First-principles data

crystal; space group; method; result
SrRuO4Cl; P-1; r²SCAN; "magnitude of the Ru quadrupole coupling constant 134 MHz; position of the highest-frequency peak in the ruthenium NQR spectrum 39.2 MHz; zz component of the Cl electric-field-gradient tensor in its principal axis system -2.34 ×10²¹ V/m²; η_Q(Cl) 0.79; magnitude of the Cl quadrupole coupling constant 4.63 MHz; position of the highest-frequency peak in the chlorine NQR spectrum 2.54 MHz"
Y6SbAs2P3; C2/m; r²SCAN; "magnitude of the As quadrupole coupling constant 4.27 MHz; position of the highest-frequency peak in the arsenic NQR spectrum 2.13 MHz"
NaBa4B10O18BrF2; P2_1/c; r²SCAN; "magnitude of the Br quadrupole coupling constant 67.7 MHz; position of the highest-frequency peak in the bromine NQR spectrum 34.0 MHz; zz component of the F electric-field-gradient tensor in its principal axis system 1.81 ×10²¹ V/m²; η_Q(F) 0.91"
UIBr2; Cmcm; r2SCAN+rVV10; "magnitude of the Br quadrupole coupling constant 63.0 MHz; position of the highest-frequency peak in the bromine NQR spectrum 33.1 MHz"
HfGa2; Imma; r²SCAN; "magnitude of the Ga quadrupole coupling constant 24.6 MHz; position of the highest-frequency peak in the gallium NQR spectrum 12.3 MHz"
LaZn2In2; I4/mmm; r²SCAN; "magnitude of the Zn quadrupole coupling constant 4.82 MHz; position of the highest-frequency peak in the zinc NQR spectrum 1.44 MHz; zz component of the In electric-field-gradient tensor in its principal axis system -11.1 ×10²¹ V/m²; η_Q(In) 0.00; magnitude of the In quadrupole coupling constant 207 MHz; position of the highest-frequency peak in the indium NQR spectrum 34.4 MHz"
SrCaZrTiO6; F-43m; r²SCAN; "magnitude of the O quadrupole coupling constant 0.633 MHz; position of the highest-frequency peak in the oxygen NQR spectrum 0.178 MHz"
CsNa2Cd2F7; I4/mmm; r²SCAN; "magnitude of the Na quadrupole coupling constant 1.36 MHz; position of the highest-frequency peak in the sodium NQR spectrum 0.680 MHz; zz component of the Cd electric-field-gradient tensor in its principal axis system -1.76 ×10²¹ V/m²; η_Q(Cd) 0.00"
BaPd5In2; Immm; r²SCAN; "magnitude of the In quadrupole coupling constant 147 MHz; position of the highest-frequency peak in the indium NQR spectrum 24.2 MHz"
C8H15ClN2O; P-1; r2SCAN+rVV10; "magnitude of the Cl quadrupole coupling constant 1.09 MHz; position of the highest-frequency peak in the chlorine NQR spectrum 0.599 MHz"
Sr2Ir5B4; Fmmm; r²SCAN; "magnitude of the B quadrupole coupling constant 0.788 MHz; position of the highest-frequency peak in the boron NQR spectrum 0.425 MHz"
NaAlSeS; Cc; r²SCAN; "magnitude of the Al quadrupole coupling constant 4.17 MHz; position of the highest-frequency peak in the aluminum NQR spectrum 1.25 MHz; zz component of the Se electric-field-gradient tensor in its principal axis system 14.5 ×10²¹ V/m²; η_Q(Se) 0.82; zz component of the S electric-field-gradient tensor in its principal axis system 6.36 ×10²¹ V/m²; η_Q(S) 0.75"